DFT results

formula; symmetry; case; method; remark; result
Fe₂VSe₄; Cm; -; r2SCAN+rVV10; -; "closest Fe–Se contact distance 2.30 Å; closest V–Se contact distance 2.45 Å"
MgZrIrIn; F4̄3m; biaxially strained by -1.5% in the (001) plane; PET-OMat-S (machine-learned potential); -; min. optical phonon freq. at Γ (imag. as negative) 128.0 cm^-1
amorphous Ge8In5Se87; -; -; r2SCAN+rVV10; a learned potential made the glass; mass density ρ_m 4.35 g/cm^3
CrRh₃; Pm3̄m; -; PET-OMat-S (machine-learned potential); -; min. optical phonon freq. at Γ (imag. as negative) 149.4 cm^-1
AgTlGeSe₄; I4̄; -; r²SCAN; -; min. optical phonon freq. at Γ (imag. as negative) 42.07 cm^-1
Ca₂RhPtN; P4/mmm; -; r²SCAN; -; "bare conduction-electron plasma energy E_p 4.44 eV; minimum unscreened plasma energy over polarizations 2.81 eV; lowest plasmon energy 7.19 eV; LSPR quality factor −ε′/ε″ (λ = 633 nm) 0.68; total solar absorptance of an opaque surface 38 %; VLT (10 nm film) 36 %"
LiPr₂OsO₆; P2₁/c; -; r²SCAN; -; "largest local spin moment inside an atomic sphere, neglecting 4f moments 1.34 μB; energy of the lowest competing magnetic order relative to the lowest altermagnetic order -1.8 meV per magnetic atom"
Cu₂Ag₂AuZn₂; C2/m; -; r²SCAN; -; "bare conduction-electron plasma energy E_p 8.26 eV; minimum unscreened plasma energy over polarizations 7.59 eV; LSPR quality factor −ε′/ε″ (λ = 633 nm) 4.9; total solar absorptance of an opaque surface 17 %; VLT (10 nm film) 52 %; spectral width of the indefinite-permittivity range 0.00 eV"